Simulation summary

compound, symmetry, functional, result
NbMo2Be, P42/mmc, r²SCAN+rVV10, conventional cell volume 116.6 Å³; number of atoms in the cell 8
BiMn3Na3P2, C2/m, r²SCAN+rVV10, conventional cell volume 751.7 Å³; number of formula units Z 4
β-ferrous sulphate, -, r²SCAN+U+rVV10, conventional cell volume (24 atoms) 281.3 Å³
VRb2I5Br, Fmm2, r²SCAN+U+rVV10, conventional cell volume (Z = 4) 1353 Å³